Calculated properties

According to HSE06, HfSn₂O₄ (P4₂/mbc, No. 135) has a unit-cell volume of 485.2 Å³ and a number of atoms in the cell of 28.

According to PBEsol, LuGa₃Al₂ (P3̄m1, No. 164) has a unit-cell volume (6 atoms) of 105.7 Å³.

According to HSEsol, rocksalt PbSe (Fm3̄m, No. 225) has a unit-cell volume (Z = 4) of 226.6 Å³ and a volume per atom of 28.33 Å³.

According to OFR2, D019 MoIr₃ has a unit-cell volume (Z = 2) of 114.4 Å³.

According to r²SCAN, MoBeGa₂ (I4/mmm, No. 139) has a unit-cell volume (Z = 2) of 105.8 Å³ and a volume per atom of 13.23 Å³.

At the SevenNet-0 (machine-learned potential) level, LuInO₃ (R3̄c, No. 167) shows a unit-cell volume (hexagonal axes, Z = 6) of 420.0 Å³.

According to PBEsol, LaY2Si (R-3m) has a unit-cell volume (hexagonal axes) of 345.8 Å³, a number of atoms in the cell of 12 and a volume per atom of 28.82 Å³.

According to r²SCAN, TiNiIr₂ (P4/mmm, No. 123) has a unit-cell volume (Z = 1) of 53.52 Å³.

At the r²SCAN level, perovskite-type RbNbO₃ (Amm2, No. 38) shows a unit-cell volume (Z = 2) of 137.9 Å³.

According to HSE06, La3Ga3Mo2O12 (Ia-3d) has a unit-cell volume of 2125 Å³ and a number of atoms in the cell of 160.

At the PBEsol level, A15 Mo₃Si (Pm3̄n, No. 223) shows a unit-cell volume of 114.9 Å³ and a number of formula units Z of 2.

According to r²SCAN, alpha-Cs₃Sb₂Cl₉ (P3̄m1, No. 164) has a unit-cell volume (Z = 1) of 473.9 Å³ and a volume per atom of 33.85 Å³.

According to RPBE, Sn₂SiO₄ (Fd3̄m, No. 227) has a unit-cell volume (56 atoms) of 824.8 Å³.

At the MACE-MPA-0 (machine-learned potential) level, GdGa2AlO6 (Cm) shows a unit-cell volume of 241.0 Å³ and a number of atoms in the cell of 20.

At the PBE level, Nb2CTi (R-3m) shows a unit-cell volume (hexagonal axes) of 182.2 Å³, a number of formula units Z of 3 and a volume per atom of 15.18 Å³.

According to vdW-DF-C09, LaAuGa (P63/mmc) has a unit-cell volume of 137.2 Å³ and a number of formula units Z of 2.

According to PET-OMat-S (machine-learned potential), Cs₃Bi₃Te₂SSe₃ (Cm, No. 8) has a unit-cell volume of 884.5 Å³ and a number of atoms in the cell of 24.

According to r²SCAN, BaCu₃SbO₅ (C2/c, No. 15) has a unit-cell volume (80 atoms) of 1267 Å³ and a volume per atom of 15.84 Å³.

According to PET-OMAD-S (machine-learned potential), Ga₄BiSb₃ (P4̄3m, No. 215) has a unit-cell volume of 234.0 Å³, a number of atoms in the cell of 8 and a volume per atom of 29.25 Å³.

According to PET-OMat-S (machine-learned potential), AuAlS₂ (C2/c, No. 15) has a unit-cell volume of 310.8 Å³, a number of formula units Z of 4 and a volume per atom of 19.42 Å³.

At the r²SCAN level, Hf2ZrNb6Mo3 (Cmmm) shows a unit-cell volume (Z = 2) of 441.5 Å³.

At the HSE06 level, ZrTi₃Sn₄O₁₂ (I4mm, No. 107) shows a unit-cell volume of 551.2 Å³ and a number of atoms in the cell of 40.

At the PBE level, Mn (Im-3m) (remark: not the ground state) shows a unit-cell volume (2 atoms) of 22.01 Å³.

At the r²SCAN level, ZnAs2O4 (P42/mbc) shows a unit-cell volume (Z = 4) of 399.6 Å³ and a volume per atom of 14.27 Å³.